crystal	space group	case	theory	volume [Å³ per atom]
CaZrV₂O₈	I4̄m2	-	DFT-HSE06	12.5
CoPd₃	R3̄m	15 GPa	DFT-r2SCAN	13.2
KAlSb₄	Pnma	-	DFT-HSE06	33.6
Mg₆FeO₈	Fm3̄m	-	r2SCAN+U	9.7